First-principles data

crystal  symmetry  case  theory  calculated band gap [eV]
C7H4Cl2O  #4  biaxially strained by -3% in the (001) plane  HSE06+D3  3.8